Calculated properties

ScHfIrCu (F-43m)
functional: MACE-MPA-0 (machine-learned potential)
longitudinal speed of sound in a polycrystal: 4.337 km/s
transverse speed of sound in a polycrystal: 2.125 km/s
elastic Debye temperature: 275.4 K

Cl6 Cs1 Ir1 Rb2 (Pmmn)
functional: r²SCAN+rVV10
mean Bader basin volume (Cs): 37.2 Å³
mean Bader basin volume (Rb): 27.8 Å³
mean Bader basin volume (Ir): 14.8 Å³
mean Bader basin volume (Cl): 30.5 Å³